[r2SCAN+U] Zn2NpO2(PO4)2 in C2/m: magnetisation = 0.061 T
[r2SCAN+U] orthorhombic lutetium manganite: magnetisation = 0.85 T
[r2SCAN meta-GGA] Mn2VSe4 in C2/m: magnetisation = 0.90 T, spin polarisation at Fermi level = 100 %
[r2SCAN+U] Fr2CeAgI6 in Fm-3m: magnetisation = 0.025 T
[r2SCAN meta-GGA] Ba2Sr5Mg in Pbam: magnetisation = 0.003 T, spin polarisation at Fermi level = -29 %
[r2SCAN+U] Li2InVF6 in P1: magnetisation = 0.17 T
[r2SCAN+U] MnSbO4 in Pbcn: magnetisation = 0.70 T
[r2SCAN meta-GGA] CrIr2Pt in P4/mmm: magnetisation = 0.40 T, spin polarisation at Fermi level = 53 %